First-principles data

gold cadmium antimonide (AuCdSb) (F4̄3m, No. 216) by the Boltzmann equation for a metal (r2SCAN, scaled by Ziman's formula, with PBEsol's spin-orbit correction) → ρ_ph(77 K) from Ziman's formula (r2SCAN, with any SOC correction) 5.75 μΩ-cm